DFT results

TaWSSe3 (No. 8), P substitutional on Se (PSe) (site 1 of 6), substitution level 1/12
functional: r2SCAN+D3(BJ)
substitution energy: 1.54 eV